Simulation summary

1. rhombohedral WTeO₆ (R-3): r2SCAN+rVV10 E_form -1.7 eV per atom
2. tetragonal TiRhIn₅ (P4/mmm): r²SCAN main component V_zz of the EFG tensor at Ti -1.43 ×10²¹ V/m², asymmetry parameter of the electric field gradient at Ti 0.00, size of the Ti NMR quadrupolar coupling C_Q 8.55 MHz, highest nuclear quadrupole resonance frequency of titanium 1.83 MHz, main component V_zz of the EFG tensor at Rh 0.63 ×10²¹ V/m², asymmetry parameter of the electric field gradient at Rh 0.00
3. monoclinic LiBa₄Pu₃O₁₂ (C2/m): r2SCAN+U main component V_zz of the EFG tensor at Li 0.00 ×10²¹ V/m²
4. monoclinic ZrTi₃Co₂Si₂ (Pm), keeping the ZrTi₃Co₂Ge₂ lattice: PBEsol optical reflectance for 589 nm light 57.18 %, optical constant n at 589 nm 3.361, extinction coefficient at 589 nm 3.518, optical constant n at 193 nm 1.618, extinction coefficient at 193 nm 2.077
5. hexagonal LaAg₃Zn₂ (P6/mmm): r²SCAN elastic stiffness C11 124 GPa, elastic stiffness C12 58.9 GPa, elastic stiffness C13 66.8 GPa, elastic stiffness C33 125 GPa, elastic stiffness C44 36.5 GPa
6. orthorhombic MgSeO₄ (Pmn2₁): PET-OMat-S (machine-learned potential) lowest optical phonon frequency at Γ (imaginary shown as negative) 111.9 1/cm, Tr(κ_L)/3 at room temperature 3.460 W/m-K, average κ_L at room temperature (isotopically pure) 3.486 W/m-K
7. orthorhombic TaMo₂N₃ (Amm2): vdW-DF2 atomic volume 11 A^3/atom
8. Nb3Ru5B2 (P4/mbm): r²SCAN L* 81, colour parameter a* 0.00, b* value -1, C* (CIELAB color) 1